Simulation summary

1. Ta<sub>2</sub>Ru in C2/m, #12, ε_[100] = -1.2%, uniaxial: DFT (r2SCAN) mean atomic volume 16 A^3/atom
2. La<sub>3</sub>BiO<sub>6</sub> in Ia-3, #206: hybrid DFT (HSE06) theoretical direct band gap 3.65 eV, theoretical band gap including spin-orbit coupling 3.21 eV
3. Sc<sub>4</sub>O<sub>4</sub>S<sub>3</sub> in Amm2, #38: DFT (r2SCAN) maximum polar-mode LO frequency ω<sub>LO</sub> 624 cm⁻¹
4. Zr2NiN in Cmcm: DFT (r2SCAN) Zr–N nearest-neighbor distance 2.25 Å, shortest Ni–Ni distance 2.56 Å